K2Li5Sb2 (P-3m1) | r²SCAN | phonon-limited resistivity at 300 K along the best direction in r2SCAN: 29.54 μΩ cm | ratio of the highest to the lowest resistivity by direction in r2SCAN: 28.28 | phonon-limited resistivity at 77 K by Ziman's formula in r2SCAN: 9.20 μΩ cm | rise of the phonon-limited resistivity with temperature at 300 K in r2SCAN: 0.348 % per K | Drude lifetime of the electrons at 300 K in r2SCAN: 43.7 fs | plasma energy in r2SCAN: 1.60 eV
NbMoGe4 (P4/mmm) | r²SCAN | phonon-limited resistivity at 300 K along the best direction in r2SCAN: 17.51 μΩ cm | ratio of the highest to the lowest resistivity by direction in r2SCAN: 3.37 | phonon-limited resistivity at 77 K by Ziman's formula in r2SCAN: 2.78 μΩ cm | rise of the phonon-limited resistivity with temperature at 300 K in r2SCAN: 0.375 % per K | Drude lifetime of the electrons at 300 K in r2SCAN: 16.5 fs | plasma energy in r2SCAN: 3.60 eV
LuThB4 (P6/mmm) | r²SCAN | phonon-limited resistivity at 300 K along the best direction in r2SCAN: 16.60 μΩ cm | ratio of the highest to the lowest resistivity by direction in r2SCAN: 1.06 | phonon-limited resistivity at 77 K by Ziman's formula in r2SCAN: 1.79 μΩ cm | rise of the phonon-limited resistivity with temperature at 300 K in r2SCAN: 0.466 % per K | Drude lifetime of the electrons at 300 K in r2SCAN: 18.0 fs | plasma energy in r2SCAN: 4.00 eV
La2CCl (R-3m) | r²SCAN | phonon-limited resistivity at 300 K along the best direction in r2SCAN: 34.44 μΩ cm | ratio of the highest to the lowest resistivity by direction in r2SCAN: 5 | phonon-limited resistivity at 77 K by Ziman's formula in r2SCAN: 6.86 μΩ cm | rise of the phonon-limited resistivity with temperature at 300 K in r2SCAN: 0.38 % per K | Drude lifetime of the electrons at 300 K in r2SCAN: 8.4 fs | plasma energy in r2SCAN: 3.51 eV
Mg2CdIn (P4/mmm) | r²SCAN | phonon-limited resistivity at 300 K along the best direction in r2SCAN: 5.65 μΩ cm | ratio of the highest to the lowest resistivity by direction in r2SCAN: 1.02 | phonon-limited resistivity at 77 K by Ziman's formula in r2SCAN: 1.13 μΩ cm | rise of the phonon-limited resistivity with temperature at 300 K in r2SCAN: 0.349 % per K | Drude lifetime of the electrons at 300 K in r2SCAN: 11.0 fs | plasma energy in r2SCAN: 8.80 eV
Sc2IrPd (Fm-3m) | r²SCAN | phonon-limited resistivity at 300 K along the best direction in r2SCAN: 6.40 μΩ cm | ratio of the highest to the lowest resistivity by direction in r2SCAN: 1 | phonon-limited resistivity at 77 K by Ziman's formula in r2SCAN: 1.07 μΩ cm | rise of the phonon-limited resistivity with temperature at 300 K in r2SCAN: 0.36 % per K | Drude lifetime of the electrons at 300 K: 22.5 fs | plasma energy in r2SCAN: 5.83 eV
Rh2As (Fm-3m) | r²SCAN | phonon-limited resistivity at 300 K along the best direction in r2SCAN: 4.54 μΩ cm | ratio of the highest to the lowest resistivity by direction in r2SCAN: 1 | phonon-limited resistivity at 77 K by Ziman's formula in r2SCAN: 0.69 μΩ cm | rise of the phonon-limited resistivity with temperature at 300 K in r2SCAN: 0.36 % per K | Drude lifetime of the electrons at 300 K: 27.1 fs | plasma energy in r2SCAN: 6.31 eV
BaZnAl2Si (I4mm) | r²SCAN | phonon-limited resistivity at 300 K along the best direction in r2SCAN: 27.52 μΩ cm | ratio of the highest to the lowest resistivity by direction in r2SCAN: 3.65 | phonon-limited resistivity at 77 K by Ziman's formula in r2SCAN: 5.05 μΩ cm | rise of the phonon-limited resistivity with temperature at 300 K in r2SCAN: 0.374 % per K | Drude lifetime of the electrons at 300 K in r2SCAN: 10.7 fs | plasma energy in r2SCAN: 3.55 eV
ZrSiTe (P4/nmm) | r²SCAN | phonon-limited resistivity at 300 K along the best direction in r2SCAN: 13.15 μΩ cm | ratio of the highest to the lowest resistivity by direction in r2SCAN: 12.61 | phonon-limited resistivity at 77 K by Ziman's formula in r2SCAN: 2.03 μΩ cm | rise of the phonon-limited resistivity with temperature at 300 K in r2SCAN: 0.394 % per K | Drude lifetime of the electrons at 300 K in r2SCAN: 21.1 fs | plasma energy in r2SCAN: 3.50 eV